Calculated properties

Compound, Space group, Theory, Result
orthorhombic Zn3AuY2, Fmmm, r2SCAN, Bader volume averaged over Y sites 16.0 Å3; Bader volume averaged over Au sites 28.7 Å3; Bader volume averaged over Zn sites 20.3 Å3
orthorhombic KVO5As, Pna21, HSE06, max abs(m) in V atomic spheres 0.76 Bohr magnetons